At the r²SCAN+D3(BJ) level, ZnS2C2O6F6 in R-3, No. 148 shows a unit cell volume (hexagonal axes) of 631.4 Å³ and a number of atoms in the cell of 51.

At the PBE level, ordered LiIn0.5Ga0.5 in F-43m, No. 216 shows a unit cell volume (16 atoms) of 286.9 Å³.

According to LDA, copper gallium oxide in P3m1, No. 156 (remark: doubtful: it relaxed to a cell whose proportions differ from the given one's by over 8%) has a unit cell volume (12 atoms) of 129.9 Å³.

According to PBEsol, CuPdNi2Mg4 in C2/m, No. 12 has a unit cell volume of 232.0 Å³ and a number of atoms in the cell of 16.

At the PBE+D3(BJ) level, Hf3ZrSe8 in C2/m shows a unit cell volume (24 atoms) of 581.9 Å³.

According to LDA, AlGa2P3 in P3m1, No. 156 has a unit cell volume (6 atoms) of 118.9 Å³.

At the PBEsol level, W4SiC3 in Fmm2, No. 42 shows a unit cell volume (Z = 4) of 368.5 Å³.

According to rSCAN, Hf2WSi6 in C222 has a unit cell volume (Z = 2) of 271.3 Å³.

At the r2SCAN level, KLiP2O6 in P21 shows a unit cell volume of 284.8 Å³ and a number of formula units Z of 2.

According to LDA, SnCu5 in R32, No. 155 has a unit cell volume (hexagonal axes, Z = 3) of 226.8 Å³ and a volume per atom of 12.60 Å³.

According to r²SCAN+SOC, CuInLa2 in Fm-3m, No. 225 has a unit cell volume of 454.5 Å³ and a number of formula units Z of 4.

According to r²SCAN+rVV10, ScCuBaTeS2 in Cmcm, No. 63 has a unit cell volume (Z = 4) of 597.6 Å³ and a volume per atom of 24.90 Å³.

According to PBEsol, NiCoFe in I4mm, No. 107 has a unit cell volume of 63.95 Å³, a number of atoms in the cell of 6 and a volume per atom of 10.66 Å³.

According to r2SCAN, MnP4 in C2/c has a unit cell volume of 298.6 Å³, a number of formula units Z of 4 and a volume per atom of 14.93 Å³.

At the PBEsol level, LuAsO4 in I41/amd shows a unit cell volume of 304.0 Å³, a number of formula units Z of 4 and a volume per atom of 12.67 Å³.

At the r2SCAN level, Ag3RuO4 in P-1 shows a unit cell volume (64 atoms) of 847.4 Å³.

According to HSE06, Ga2PdHf in P4/mmm, No. 123 has a unit cell volume (4 atoms) of 66.32 Å³.

According to r2SCAN, K2P4O11 in P1, No. 1 has a unit cell volume (17 atoms) of 274.0 Å³.

According to r2SCAN, Ni6SnFe in P4/mmm, No. 123 has a unit cell volume (16 atoms) of 187.9 Å³.

At the PBE+D3(BJ) level, KNa3H4 in Pm-3m shows a unit cell volume (8 atoms) of 126.3 Å³.

At the r2SCAN level, AlZn11Pt4 in C2/m, No. 12 shows a unit cell volume (32 atoms) of 446.7 Å³.

According to HSE06, Sc4Sb2AsP in P-3m1 has a unit cell volume of 179.0 Å³ and a number of formula units Z of 1.

According to GFN1-xTB (tight binding), MoW3S8 in P-6m2, No. 187 has a unit cell volume of 205.7 Å³, a number of formula units Z of 1 and a volume per atom of 17.14 Å³.

At the PBE level, BaPb2As2O8 in P1 shows a unit cell volume (13 atoms) of 214.3 Å³.

According to r2SCAN, TaCoOs in P63/mmc has a unit cell volume of 82.74 Å³ and a number of atoms in the cell of 6.

According to r2SCAN, Fe3W in Pm-3m, No. 221 has a unit cell volume (4 atoms) of 47.89 Å³.

At the r²SCAN+U level, Th3P4-type Th3As4 shows a unit cell volume of 705.9 Å³ and a number of atoms in the cell of 28.

According to r2SCAN, SnPbSeTe in P2/m, No. 10 has a unit cell volume (Z = 2) of 249.2 Å³.

According to PET-MAD-S 1.6+D3(BJ) (machine-learned potential), Sr2SBr2 in C2/m, No. 12 has a unit cell volume of 322.7 Å³, a number of atoms in the cell of 10 and a volume per atom of 32.27 Å³.

According to PET-MAD (a learned potential that was trained on r²SCAN), at its own relaxed structure and not DFT's, monoclinic GeP in C2/m has a unit cell volume of 536.2 Å³, a number of atoms in the cell of 24 and a volume per atom of 22.34 Å³.

At the r2SCAN level, Ba5As2OTe in P4/mmm, No. 123 shows a unit cell volume of 326.5 Å³ and a number of formula units Z of 1.

According to BEEF-vdW, Sc2AsTe in R-3m has a unit cell volume (hexagonal axes, Z = 3) of 279.8 Å³.